r2SCAN predicts that K<sub>2</sub>TlF<sub>5</sub> in #62 has an average partial charge on potassium by Bader partitioning of 0.89 e, an average partial charge on thallium by Bader partitioning of 1.93 e and an average partial charge on fluorine by Bader partitioning of -0.74 e.
r2SCAN+rVV10 predicts that amorphous Te-Se-Sb (37 at.% Se and 9 at.% Sb, balance Te) (remark: a learned potential made the glass) has a harmonic lattice specific heat C<sub>V</sub> at 500 K of 0.226 J g⁻¹ K⁻¹ and a harmonic lattice specific heat C<sub>V</sub> at 600 K of 0.227 J g⁻¹ K⁻¹.
r2SCAN gives LiTbCu<sub>2</sub>P<sub>2</sub> in #164 a Tb 5d orbital occupancy per atom of 2.3, a Cu 3d orbital occupancy per atom of 9.7, an occupied Cu 3d band center relative to the Fermi level of -3.73 eV, a P 3p orbital occupancy per atom of 4.2 and an occupied P 3p band center relative to the Fermi level of -4.02 eV.
r2SCAN with HSE06 band edges predicts that YRh<sub>5</sub> on N-terminated diamond (001) (remark: this method failed its lab check) has a barrier height Φ<sub>Bn</sub> of 3.31 eV and a barrier height Φ<sub>Bp</sub> of 1.99 eV.
a learned potential predicts that amorphous Ge14As10S46.4Te29.6 has a dens. of 3.796 g/cm^3, a number density (ρ<sub>N</sub>) of 32.498 atoms/nm³ and an average coordination number of 2.435.
r2SCAN+rVV10 gives W<sub>3</sub>MoSe<sub>4</sub>S<sub>4</sub> in #187 a distance between the nearest tungsten and sulfur atoms of 2.42 angstrom, a distance between the nearest molybdenum and selenium atoms of 2.51 angstrom and a distance between the nearest tungsten and selenium atoms of 2.52 angstrom.
r2SCAN predicts that SrLa<sub>3</sub>In<sub>2</sub> in #25 has a μ<sub>0M</sub> of 0.057 T and an electron spin polarisation at ε<sub>F</sub> of 49 %.
evGW0@r2SCAN predicts that ZnIn3AsSe4 in P1 (P1 order with 50% unlike pairs) has a computed VBM–CBM gap of 1.83 eV.
r2SCAN gives Sr3Ga2Ge4 in P31m an average volume per atom of 25.1 Å^3/atom.
r2SCAN + SOC gives CaSn5Se6 in C2/m a SOC-induced valence-band spin splitting of 0.00 meV, a k-linear spin-splitting coefficient of the valence band of 0.00 eV Å, a spin-orbit-induced spin splitting in the conduction band of 0.00 meV and a conduction band spin splitting parameter α<sub>c</sub> of 0.00 eV Å.
r2SCAN predicts that a K<sub>2</sub>ThTi<sub>2</sub>O<sub>7</sub>(100) slab in #36 has an E<sub>surf</sub> of 0.21 J m⁻².
r2SCAN+DMFT at 600 K with J = 0.95 eV and a fixed double counting predicts that TaVFe4 in F-43m (j: 0.95, double counting: fixed, bands: r2scan, kelvin: 600) has a percentage of magnetic-ion-derived states at the poorer edge of the DMFT gap E<sub>g</sub>, reported as 0 if E<sub>g</sub> is zero or set by a wide band of 0.00 %.